{"compound": "AgIn5Se8", "space_group": "P-42m", "system": "at 600 K", "method": "r2SCAN+rVV10", "κ_L along a in a single 100 nm grain [W m⁻¹ K⁻¹]": 0.89, "κ_L along b in a single 100 nm grain [W m⁻¹ K⁻¹]": 0.89, "κ_L ∥ c (within one 100 nm grain) [W m⁻¹ K⁻¹]": 0.33}